Simulation summary

- YIr₂AlB (Cmcm): r²SCAN density of states at the Fermi energy including spin-orbit interaction 0.38 per eV per atom, cohesive energy per atom with spin-orbit coupling (SOC) 6.20 eV per atom
- ThRhH6 (R-3m): r²SCAN density of states at the Fermi energy including spin-orbit interaction 0.24 per eV per atom
- Ca2NiIrSn4 (Amm2): r²SCAN density of states at the Fermi energy including spin-orbit interaction 0.37 per eV per atom
- FeCo₂Pt₆ (Fmmm): r²SCAN density of states at the Fermi energy including spin-orbit interaction 0.52 per eV per atom, cohesive energy per atom with spin-orbit coupling (SOC) 5.18 eV per atom
- YIr₃Si₂ (P6/mmm): r²SCAN density of states at the Fermi energy including spin-orbit interaction 0.31 per eV per atom, cohesive energy per atom with spin-orbit coupling (SOC) 6.41 eV per atom
- Cr2IrN (R3m): r²SCAN density of states at the Fermi energy including spin-orbit interaction 0.48 per eV per atom, cohesive energy per atom with spin-orbit coupling (SOC) 4.98 eV per atom
- La6CBi3 (P21/c): r2SCAN+rVV10 density of states at the Fermi energy including spin-orbit interaction 0.58 per eV per atom
- VRhIr₂ (Amm2): r²SCAN density of states at the Fermi energy including spin-orbit interaction 0.42 per eV per atom, cohesive energy per atom with spin-orbit coupling (SOC) 6.19 eV per atom